Simulation summary

Compound, Symmetry, Case, Method, Remark, Result
Sc2ZrInO, P4/mmm, -, r²SCAN, -, spin polarization at E_F -7 %
SrZrTeO6, P-31c, -, r²SCAN, -, oxygen 2p occupation number per atom 5.0; normalized first moment of the occupied O 2p projected density of states about the VBM -1.76 eV
PbSb2Te4, R-3m, free carriers (electrons), r²SCAN + spin-orbit coupling, "The undoped crystal's own electrons and holes change the coefficient by 10 μV/K or more up to 10¹⁸ per cm³ at 300 K, up to 10¹⁹ at 600 K and up to 10²⁰ at 900 K, and the second set's often at heavier doping and lower temperature too. Those values, of which some even have their sign reversed, hang on the gap, and on giving electrons and holes the same relaxation time. r2SCAN usually makes a gap too narrow. HSE06 gives these bands a gap of 0.12 eV", S at carrier concentration 1e+18 cm⁻³ and T = 300 K -153 μV K⁻¹; S at carrier concentration 1e+19 cm⁻³ and T = 300 K -105 μV K⁻¹; S at carrier concentration 1e+20 cm⁻³ and T = 300 K -36 μV K⁻¹
Ag3AuIn2Ga2Te8, P2, -, "AMSET without the carriers' screening of phonons (r²SCAN's bands fitted to HSE06's, with spin-orbit coupling)", -, "AMSET hole drift mobility at T = 900 K 29 cm² V⁻¹ s⁻¹; peak thermoelectric power factor (PF) for holes calculated with AMSET at 900 K 16.1 μW/(cm K²); Seebeck coefficient calculated with AMSET at 900 K and a hole concentration of 10¹⁹ cm⁻³ 396 μV K⁻¹; figure of merit zT at 900 K and optimal hole doping, using an assumed value of κ_l 0.94; hole drift mobility along the second-best axis at T = 900 K from AMSET 29 cm² V⁻¹ s⁻¹; inverse hole lifetime due to polar phonons in the impurity-free crystal at 900 K 93.8 per ps"
ZrO2(−111) (baddeleyite type) with a Ca(001) overlayer, -, -, r²SCAN+rVV10, -, interfacial distance 1.45 Å
ZrGeTe3, Fdd2, -, r²SCAN+rVV10, -, density ρ 5.93 g/cc; E_coh 4.11 eV/atom
Li2Ca2Si2O7, P6122, -, r²SCAN, -, high-frequency edge of the phonon DOS 1053 cm^-1; highest Γ-point LO phonon wavenumber 1053 cm^-1; average phonon frequency 447 cm^-1; T_D derived from the average phonon frequency 857 K; maximum phonon gap 167 cm^-1; zero-point vibrational energy 83.1 meV atom⁻¹
SnGe3S4, Pm, -, r²SCAN+rVV10, -, ΔH_f -0.4 eV/atom
ZrPd4Sn, Cmmm, -, r²SCAN, -, V_zz(Zr) 1.05 ×10²¹ V/m²; Zr quadrupolar asymmetry parameter η_Q 0.01; magnitude of C_Q(Zr) 4.49 MHz; max. NQR freq. (Zr) 1.35 MHz; V_zz(Sn) 4.00 ×10²¹ V/m²; Sn quadrupolar asymmetry parameter η_Q 0.35
FrYPo2, P6_3/mmc, -, r²SCAN+rVV10, -, energy above the hull (EAH) 0.0 meV atom⁻¹; density ρ 7.17 g/cc; ΔE_f with SOC -1.265 eV/atom
CaCu3Ga4, P4/mmm, -, r²SCAN, -, free-carrier plasma energy without interband screening 7.05 eV; lowest of the three principal unscreened plasma energies 5.15 eV; lowest plasmon energy 13.40 eV; quasi-static Q_LSPR (−ε_1/ε_2) at 633 nm 0.80; absorptance averaged over the solar spectrum in the opaque limit 24 %; visible transmittance T_vis at a film thickness of 10 nm 26 %
Y2IrP, Amm2, -, r²SCAN, -, ρλ figure of merit along the worst transport axis 112 ×10⁻¹⁶ Ω m²